## La4NiIr3 (space group Pmm2)
DFT-r2SCAN results
total magnetic moment: 0.00 μB per formula unit

## Cs2AgTaS4 (space group Fddd)
r2SCAN+rVV10 results
total magnetic moment: 0.00 μB per formula unit

## Ca2Sb (space group I4/mmm)
DFT-PBE results
total magnetic moment: 0.00 μB per formula unit

## Fe3Pt6MnNi2 (space group C2/m)
HISS results
remark: not the ground state; doubtful: it relaxed to a cell whose proportions differ from the given one's by over 8%
total magnetic moment: 18.79 μB per formula unit

## CuHfF2 (space group P2/c)
DFT-r2SCAN results
remark: the magnetic order is undecided
total magnetic moment: 0.00 μB per formula unit

## Hg3CdSb4 (space group P21)
DFT-r2SCAN results
total magnetic moment: 0.00 μB per formula unit

## La7Ni4Sb3Te6 (space group P31m)
r2SCAN+rVV10 results
total magnetic moment: 0.00 μB per formula unit

## Lu5Cu4Zr10N20 (space group Cm)
DFT-r2SCAN results
remark: the magnetic order is undecided
total magnetic moment: 1.00 μB per formula unit

## InVO2 (space group R-3m)
PBEsol+SOC results
remark: another spin order may be lower
total magnetic moment: 1.71 μB per formula unit

## CuAsF5 (space group P21/m)
r2SCAN+rVV10 results
total magnetic moment: 0.00 μB per formula unit

## LaMg7Al5 (space group Imm2)
DFT-r2SCAN results
total magnetic moment: 0.00 μB per formula unit

## Pt2NiCo3 (space group C2/m)
DFT-HSE06 results
remark: another spin order may be lower
total magnetic moment: 7.75 μB per formula unit

## PdNi2 (space group C2/c)
DFT-PBE results
remark: another spin order may be lower
total magnetic moment: 1.68 μB per formula unit

## Fe3Co2Rh2 (space group R-3m)
DFT-r2SCAN results
total magnetic moment: 15.2 μB per formula unit

## LiMn2O3 (space group C2/c)
r2SCAN+rVV10 results
remark: not the ground state
total magnetic moment: 9.0 μB per formula unit

## La2IrAu3Ga4 (space group P4mm)
DFT-r2SCAN results
total magnetic moment: 0.00 μB per formula unit